First-principles data

Task: estimate the r²SCAN result for tetragonal Hf1 Nb2 Ta1 [P4/mmm].
Answer: convex hull distance ΔE_hull 68 meV atom⁻¹, crystal binding energy relative to isolated atoms 6.73 eV/atom, DOS at the Fermi level 1.48 per eV per atom, unrenormalized Sommerfeld coefficient γ0 13.92 mJ/(mol K²), crystallographic density Dx 11.88 g/cm³ and SOC-corrected formation energy 0.061 eV/atom

Q: What does PBEsol+DMFT give for Cr7Ir [I4/mmm]?
A: The Sommerfeld constant is 43.168 mJ/(mol K²).